With r²SCAN, we obtain for Rh₃Ca₂ in Immm a hull distance of 55 meV/atom, an E_coh of 4.47 eV/atom, a total density of states (TDOS) at EF of 0.49 per eV per atom, a band value of the electronic specific heat coefficient of 5.80 mJ/(mol K²) and a ρ of 6.35 g cm⁻³.

Calculations on PdZrP in P6̄2m with PBEsol+DMFT yield an electronic specific-heat coefficient γ of 5.358 mJ/(mol K²).

Calculations on Al₁₂Pt₆Ba in R3̄m with r²SCAN yield a hull distance of 59 meV/atom, an E_coh of 5.07 eV/atom, a total density of states (TDOS) at EF of 0.18 per eV per atom, a band value of the electronic specific heat coefficient of 7.8 mJ/(mol K²), a ρ of 8.19 g cm⁻³ and a formation energy with SOC of -0.883 eV/atom.

Calculations on MgCo₃C in Pm3̄m (lattice fixed to that of Co₃ZnC) with PBEsol+DMFT yield an electronic specific-heat coefficient γ of 19.480 mJ/(mol K²).